Q: What does PBEsol give for Sr₂B₄SnPbS₁₂ (space group P-1, no. 2)?
A: The cell volume V is 452.9 Å³, the number of atoms in the cell is 20 and the volume per atom is 22.65 Å³.

Task: estimate the r2SCAN result for Y₄TiN₄ (space group R-3m, no. 166).
Answer: cell volume V (hexagonal axes, 27 atoms) 414.2 Å³

Q: What does r2SCAN give for CuZn₄P₃ (space group Cm, no. 8)?
A: The cell volume V (Z = 2) is 270.9 Å³ and the volume per atom is 16.93 Å³.

Task: estimate the LDA result for PtPdSi2 (space group Pmn21).
Answer: cell volume V 116.4 Å³ and number of formula units Z 2